{"formula": "Sr3Ga4O9", "sg": "P-1", "xc": "r²SCAN", "elastic constant C24 [GPa]": -6.5, "elastic constant C25 [GPa]": -10.9, "elastic constant C26 [GPa]": 3.4, "elastic constant C34 [GPa]": -7.6, "elastic constant C35 [GPa]": 6.1, "elastic constant C36 [GPa]": -3.2}
{"formula": "DyPo", "sg": "Fm-3m", "xc": "r2SCAN+rVV10", "elastic constant C11 [GPa]": 161, "elastic constant C12 [GPa]": 13.9, "elastic constant C44 [GPa]": 1.3}